According to r2SCAN+U, V6O13 (No. 12) has a V 3d contribution to N(EF) in states per eV per V atom of 0.24 and an O 2p contribution to N(EF) in states per eV per O atom of 0.035.
According to r2SCAN with HSE06 band edges, the C_{As} defect in Ga3CuAs2Se2 (No. 115) (under the most favorable growth conditions for the defect) has a formation energy in the 0 charge state with the Fermi level at the valence band maximum of 2.16 eV and a formation energy in the -1 charge state with the Fermi level at the valence band maximum of 2.21 eV.
At the r²SCAN level, AlCuTi4C2 (No. 187) shows a colour parameter L* of 72, an a* (CIELAB colour) of -2, a b* value of -1 and a colour coordinate C* (CIELAB) of 2.
At the r²SCAN level, Na3Tl2InO6 (C2/m) shows an energy above the convex hull of 3 meV per atom, a crystal binding energy relative to isolated atoms of 3.67 eV/atom, a ρ of 7.28 g/cm³ and a DFT+SOC formation energy of -1.416 eV/atom.
At the r²SCAN level, V2CaCs3O8 (No. 12) shows a volume per atom of 19.5 Å3/atom.
According to r2SCAN+rVV10, the (11-1) surface of AlAgTeSe (No. 9) (top layer Ag, then Se and, on the other side, top layer Te, then Al) has an average surface energy of 0.49 J/m2 and a mean direction-averaged surface stress (tensile positive) of 0.1 N/m.
At the r²SCAN level, AlPdCa (No. 189) shows a nearest-neighbour Pd–Al distance of 2.71 Å and a nearest-neighbour Ca–Pd distance of 2.90 Å.
At the HSE06+SOC level, SnCdSbAs (No. 9) shows an intrinsic carrier conc. (T = 300 K) of 7.6e+16 cm^-3, an intrinsic carrier conc. (T = 600 K) of 7e+17 cm^-3 and an intrinsic carrier conc. (T = 900 K) of 2.3e+18 cm^-3.
According to r2SCAN with HSE06's shift, SiO2-ZrO2-CaO-B2O3 glass (molar ratio 57.8:19.3:16:7) (remark: a learned potential made the glass) has a calculated Tauc optical gap of 5.973 eV and a n (λ = 633 nm) of 1.626.
At the r²SCAN level, Sn2GaAgBa (No. 119) shows a ρ of 6.73 g/cm³.
At the r2SCAN with HSE06 band edges level, the La_{Sr} defect in Sr7GeN6 (No. 60) (Wyckoff position 8d at (0.2, 0.39, 0.12)) shows a charge-state transition level (0/+1) referenced to the VBM of 2.14 eV and a charge-state transition level (0/+1) under the CBM of 0.01 eV.
At the r²SCAN level, Zn2Au2Pd3 (No. 12) shows a ⟨q_Bader⟩(Pd) of -0.15 e, a ⟨q_Bader⟩(Au) of -0.39 e and a ⟨q_Bader⟩(Zn) of 0.62 e.
In experiments on Au on ZrO2, the Schottky barrier for electrons is 3.5 eV (ALD film on (100) Si, internal photoemission). According to r2SCAN+rVV10 with HSE06 band edges, Au(111) on ZrO2(001) (tetragonal zirconia structure) has an n-type SBH of 1.47 eV.
At the the RPA on the spins' coupling (on r2SCAN+U's orbitals) level, MnCuO2 (No. 12) shows a RPA energy gain of ferromagnetic over antiparallel alignment of -43 meV per magnetic atom.
According to r²SCAN, In3B4 (No. 166) has a ρ of 5.69 g/cm³, an energy above the convex hull of competing phases of 244 meV per atom, a crystal binding energy relative to isolated atoms of 4.32 eV/atom and a DOS at EF of 0.26 per eV per atom.
According to r²SCAN, SrCuScS3 (Cmcm) (at 300 K) has a median mean free path of heat-carrying phonons of 15 nm, a median vg (heat carriers) of 2.8 km s⁻¹ and a κ-weighted median phonon relaxation time of 6.0 ps.